Simulation summary

SrAlB3O7 (Cmme) was studied in r²SCAN, where its quadrupole coupling size (Al) equals 14.8 MHz and its highest NQR line (Al) equals 4.28 MHz. C12H12Br4CuN2 (P-1) was studied in r2SCAN+rVV10, where its quadrupole coupling size (Cu) equals 21.2 MHz and its highest NQR line (Cu) equals 10.6 MHz. MgBeTe2 (P-4m2) was studied in r2SCAN+rVV10, where its quadrupole coupling size (Be) equals 0.107 MHz, its highest NQR line (Be) equals 0.054 MHz, its field gradient Vzz (Te) equals -16.0 ×10²¹ V/m² and its field gradient's asymmetry (Te) equals 0.61. Within r2SCAN+rVV10, C16H12MnN2O4 (P-1) is found to have a quadrupole coupling size (Mn) of 12.4 MHz and a highest NQR line (Mn) of 3.37 MHz. Ca4AsNSe (I4mm) was studied in r²SCAN, where its quadrupole coupling size (N) equals 1.01 MHz, its highest NQR line (N) equals 0.754 MHz, its field gradient Vzz (Se) equals -5.71 ×10²¹ V/m² and its field gradient's asymmetry (Se) equals 0.00. Within r²SCAN, Pd2VAl (P4/mmm) is found to have a quadrupole coupling size (V) of 2.50 MHz, a highest NQR line (V) of 0.536 MHz, a field gradient Vzz (Al) of -0.23 ×10²¹ V/m², a field gradient's asymmetry (Al) of 0.00, a quadrupole coupling size (Al) of 0.826 MHz and a highest NQR line (Al) of 0.248 MHz. Within r²SCAN, Ni2IrZnB (P4/mmm) is found to have a quadrupole coupling size (Zn) of 12.2 MHz, a highest NQR line (Zn) of 3.66 MHz, a field gradient Vzz (B) of -0.39 ×10²¹ V/m², a field gradient's asymmetry (B) of 0.00, a quadrupole coupling size (B) of 0.385 MHz and a highest NQR line (B) of 0.192 MHz. Ca2Zn15In2 (R-3m) was studied in r²SCAN, where its quadrupole coupling size (In) equals 141 MHz and its highest NQR line (In) equals 23.5 MHz. Within r²SCAN, Mn2Pt9Ga (P4/mmm) is found to have a quadrupole coupling size (Ga) of 1.04 MHz and a highest NQR line (Ga) of 0.522 MHz. Within r²SCAN, Ca2Rh4AlSi3 (P-4m2) is found to have a quadrupole coupling size (Al) of 2.19 MHz and a highest NQR line (Al) of 0.657 MHz. Within r2SCAN+rVV10, HgBiSb (P21/m) is found to have a quadrupole coupling size (Sb) of 74.3 MHz and a highest NQR line (Sb) of 20.4 MHz. Within r2SCAN+rVV10, C6H6KLiO7 (P-1) is found to have a quadrupole coupling size (Li) of 0.104 MHz and a highest NQR line (Li) of 0.052 MHz. SrLaPt (Pmmn) was studied in r2SCAN+rVV10, where its quadrupole coupling size (La) equals 15.9 MHz. CaSbAsO6 (P-31c) was studied in r²SCAN, where its quadrupole coupling size (Sb) equals 77.0 MHz, its highest NQR line (Sb) equals 23.1 MHz, its field gradient Vzz (As) equals 1.26 ×10²¹ V/m², its field gradient's asymmetry (As) equals 0.00, its quadrupole coupling size (As) equals 9.44 MHz and its highest NQR line (As) equals 4.72 MHz. Within r2SCAN+U, Na2Co(CO3)2 (P-1) is found to have a quadrupole coupling size (Co) of 94.5 MHz, a highest NQR line (Co) of 19.9 MHz, a field gradient Vzz (C) of 3.05 ×10²¹ V/m² and a field gradient's asymmetry (C) of 0.02. Within r²SCAN, MnPdZn2 (I4/mmm) is found to have a quadrupole coupling size (Pd) of 46.9 MHz, a highest NQR line (Pd) of 13.7 MHz, a field gradient Vzz (Zn) of -2.65 ×10²¹ V/m², a field gradient's asymmetry (Zn) of 0.27, a quadrupole coupling size (Zn) of 7.81 MHz and a highest NQR line (Zn) of 2.31 MHz.